Computed values

* SrTiO₃ [Imma, #74], Li_Sr defect: DD-RSH-CAM (remark: By its imaginary polar vibration the perfect crystal would distort at 0 K, and these numbers are for the undistorted form) (+1/-1) defect level above the top of the valence band 1.14 eV, (+1/-1) defect level below the bottom of the conduction band 3.17 eV
* SrY₂O₄ [Fd3̄m, #227], V_O defect: HSE06 (remark: further charges may be stable) (+2/+1) defect level above the top of the valence band 2.60 eV, (+2/+1) defect level below the bottom of the conduction band 2.67 eV, (+1/0) defect level above the top of the valence band 3.92 eV, (+1/0) defect level below the bottom of the conduction band 1.36 eV
* γ-Ge₃N₄ [Fd3̄m, #227], C_N defect: r2SCAN with HSE06 band edges (0/-1) defect level above the top of the valence band 1.31 eV, (0/-1) defect level below the bottom of the conduction band 2.13 eV
* Mg₂Ga₂SeS₄ [P3̄m1, #164], V_Mg defect: r2SCAN+rVV10 with HSE06 band edges (+2/0) defect level above the top of the valence band 0.27 eV, (+2/0) defect level below the bottom of the conduction band 1.07 eV, (0/-1) defect level above the top of the valence band 0.39 eV, (0/-1) defect level below the bottom of the conduction band 0.95 eV, (-1/-2) defect level above the top of the valence band 0.44 eV, (-1/-2) defect level below the bottom of the conduction band 0.90 eV